We ran r²SCAN+rVV10 on Tl$_{2}$InBr$_{3}$ (Amm2) and found that its ΔE$_{f}$ is -0.87 eV per atom.
We ran r²SCAN on LaScZr (R3m) and found that its cell volume per atom is 27.4 Å^3/atom.
We ran r²SCAN+U on PbNiPdF6 (Pc) and found that its maximum local moment m$_{max}$ is 1.70 μ_B and its magnetisation μ$_{0M}$ is 0.00 T.
When MgZnS$_{2}$ (R$\bar{3}$m) is calculated with r²SCAN+rVV10, the density is 3.81 g/cc, the E$_{hull}$ (compound itself excluded from the hull) is 157 meV/atom and the E$_{coh}$ is 3.59 eV per atom.
When alpha-TiNBr (Pmmn) is calculated with r²SCAN, the electronic part of the relative permittivity at the r²SCAN level is 7.84.
When the (011) surface of Li2TlCl3 (Immm) is calculated with r²SCAN+rVV10 (remark: perhaps lowered by a distortion), the surface energy per unit area is 0.55 J/m^2.
We ran PBEsol on RbO$_{3}$Cl (R3m) and found that its minimum optical phonon frequency ω$_{min}$ at the Γ point (imaginary modes negative) is 72.73 cm⁻¹.
When ErNiSi$_{2}$ (Cmcm) is calculated with r²SCAN, the density is 7.43 g/cc, the E$_{hull}$ (compound itself excluded from the hull) is -28 meV/atom and the electronic density of states at the Fermi level N(E$_{F}$) is 0.33 per eV per atom.
We ran PBEsol on a (100) slab of Mg$_{2}$Ti$_{3}$O$_{8}$ (C2/m) (9.7 Å film) and found that its surface electron affinity (EA) is 3.11 eV.
We ran r²SCAN+U on CoCrO(PO4) (C2/m) and found that its maximum local moment m$_{max}$ is 2.49 μ_B, its magnetisation μ$_{0M}$ is 0.00 T and its magnetic energy difference ΔE = E$_{other}$ − E$_{FM}$ (lowest-energy other order) is -33 meV per magnetic atom.
When monoclinic CsInSBr2 (Cm, monoclinic) is calculated with r²SCAN+rVV10, the magnetization M is 0.00 Bohr magnetons per atom.
We ran r²SCAN+rVV10 on CoIrSe$_{2}$Br$_{4}$ (Fdd2) and found that its ΔE$_{f}$ is -0.28 eV per atom.
We ran PBE on LaZrSbO$_{6}$ (P312) and found that its cell volume per atom is 14.8 Å^3/atom.
We ran PBE on LiBa$_{2}$AgAs$_{2}$ (P$\bar{6}$m2) and found that its density of states effective mass of holes m$_{dh}$ is 0.505 m₀ and its VB1–VB2 splitting at the VBM is 0.00 eV.
When LaAuSb$_{2}$ (P4/nmm) is calculated with PBEsol (remark: without LO-TO splitting), the ω$_{max}$(Γ) is 158 cm⁻¹.
When mercuric tungstate (C2/c) is calculated with r²SCAN+rVV10, the density is 9.31 g/cc, the E$_{hull}$ (compound itself excluded from the hull) is -35 meV/atom and the E$_{coh}$ is 5.16 eV per atom. In the lab, it shows a density of 9.212 g/cm³ (monoclinic).
We ran HSE06 on Sn substituting for Ga in In3GaSe4 (P3m1) (1 in 4) (remark: doubtful) and found that its net spin magnetization integrated over the cell is 0.000 μ_B and its maximum local spin moment is 0.000 μ_B.
We ran PBE+D3(BJ) on a sheet of LiCuHf2Se5 (Cmcm) (2 layers) and found that its cleaving energy is 0.57 J/m^2.
When GeSi (P6$_{3}$mc) is calculated with r²SCAN, the highest hole effective mass in any crystal direction is 0.56 m₀, the density of states effective mass of holes m$_{dh}$ is 0.66 m₀, the VB1–VB2 splitting at the VBM is 0.00 eV, the smallest energy separation to the next band among states near the valence band maximum is 0.00 eV and the electron Fermi surface complexity factor is 17.1.
When RbTlAl$_{2}$Te$_{4}$ (I422) is calculated with HSE06, the theoretical smallest direct band-gap energy E$_{g}$,dir is 2.91 eV.
We ran r²SCAN+rVV10 on KAuTe$_{2}$ (P4/mbm) (no spin) and found that its density is 6.24 g/cc and its E$_{coh}$ is 3.02 eV per atom.
We ran PBE+D3(BJ) on an ultrathin sheet of CaBiS$_{2}$F (P4/nmm) (2 layers) and found that its cleaving energy is 0.66 J/m^2.
We ran r²SCAN on Zn$_{2}$SiSe$_{4}$ (I$\bar{4}$) and found that its ΔE$_{f}$ is -0.69 eV per atom.
When Cu$_{3}$FeS$_{8}$ (R$\bar{3}$) is calculated with PBE, the density is 4.49 g/cc, the E$_{hull}$ (compound itself excluded from the hull) is 38 meV/atom, the E$_{coh}$ is 3.53 eV per atom and the electronic density of states at the Fermi level N(E$_{F}$) is 0.38 per eV per atom. In experiments on Cu3FeS8 (fukuchilite, Pa-3), the density is 4.86 g/cm³ (natural mineral, intergrown with pyrite and covellite).